Calculated properties

At the r²SCAN level, Al4Co2LaCa in #11 shows a unit cell volume (16 atoms) of 301.0 Å³.
At the r²SCAN level, Fe2Rh5Ge in Pbam shows a unit cell volume of 217.8 Å³, a number of atoms in the cell of 16 and a volume per atom of 13.61 Å³.
According to r²SCAN, Ca2GaSnN in P21/m has a unit cell volume (10 atoms) of 214.6 Å³ and a volume per atom of 21.46 Å³.
At the GAM level, ZrTaSi in I4/mmm shows a unit cell volume of 210.0 Å³, a number of formula units Z of 4 and a volume per atom of 17.50 Å³.
According to r²SCAN, Hg4SSe3 in #6 has a unit cell volume of 229.4 Å³, a number of formula units Z of 1 and a volume per atom of 28.67 Å³.
At the MACE-MPA-0 (machine-learned potential) level, GeSc2SeTe3 in #44 shows a unit cell volume of 401.1 Å³ and a number of atoms in the cell of 14.
At the r²SCAN level, AuAgBa2Sb2 in #7 shows a unit cell volume of 380.3 Å³, a number of atoms in the cell of 12 and a volume per atom of 31.69 Å³.
At the GGA-PBEsol level, Ga2Au2GdSr in #164 shows a unit cell volume (Z = 1) of 134.6 Å³.
At the PET-OMAD-S (machine-learned potential) level, SnC in P63mc shows a unit cell volume (8 atoms) of 127.5 Å³.
At the r²SCAN level, Ba2La2Si3Ge in Cm shows a unit cell volume of 471.9 Å³, a number of atoms in the cell of 16 and a volume per atom of 29.49 Å³.
At the r²SCAN level, LuHfO3F in P21 shows a unit cell volume (Z = 2) of 146.5 Å³ and a volume per atom of 12.21 Å³.
According to r²SCAN, Ga5U3 in #63 has a unit cell volume of 684.8 Å³ and a number of atoms in the cell of 32.